Ga1 N6 Sc5 [Pmmm, #47]; GGA-PBEsol; unit-cell volume (12 atoms) 130.7 Å³
Ba3 In1 O9 Te2 [P3̄m1, #164]; r²SCAN; conventional cell volume (15 atoms) 228.8 Å³; volume per atom 15.25 Å³
t-ZrO₂; RPBE; unit cell volume 71.33 Å³; number of atoms in the cell 6
Hf2 N4 Nb1 Zr1 [R3̄m, #166]; GGA-PBEsol; cell volume (hexagonal axes, Z = 3) 270.7 Å³